| crystal | space group | case | method | result |
|---|---|---|---|---|
| Ag2HgGeS2Te2 | Fmm2 | - | r²SCAN | density of electronic states g(E) within roughly 0.2 eV on either side of the Fermi level 0.044 states/eV per atom |
| ZnFeAlO4 | Imma | - | HSE06 | largest absolute integrated magnetization in any Fe atomic sphere 4.04 μB; largest absolute integrated magnetization in any O atomic sphere 0.19 μB |
| (132) HgZn2S3 surface | Fdd2 | terminated by HgZn2S3 over HgZn2S3 | r²SCAN | average surface energy of the two slab faces 0.42 J m⁻²; mean direction-averaged surface stress (tensile positive) 0.2 N/m |
| BaTiRuAs2 | I-4m2 | - | optB86b-vdW | calculated energy gap 0.00 eV |
| stannite CZGeS | I-42m | hole-type charge carriers | PBEsol on HSE06 bands + SOC | DOS effective mass including valley degeneracy at 300 K 1.2 m_e; band-edge effective density of states at T = 300 K 3.1 ×10¹⁹ per cm³; model-predicted Seebeck coefficient α at a doping level of 1e18 cm⁻³ and T = 300 K 500 uV/K; PF_max (model, 300 K) 21 μW/(cm K²); high-frequency relative permittivity 7.50; static dielectric constant 10.0 |
| Cu2SnP2 | P-3m1 | - | HSE06 | calculated energy gap 0.00 eV |
| CaZnSi2N4 | I-4 | - | r²SCAN+D4 | lowest zone-centre optic mode frequency (negative when imaginary) 175.1 cm^-1; mean high-frequency relative permittivity 4.941; long-wavelength refractive index n∞ averaged over polarisation directions 2.223; optical anisotropy Δn (ne − no) -0.051 |
| CuIn2AsS2 | I-4m2 | - | HSE06 with spin-orbit coupling | calculated energy gap 0.63 eV |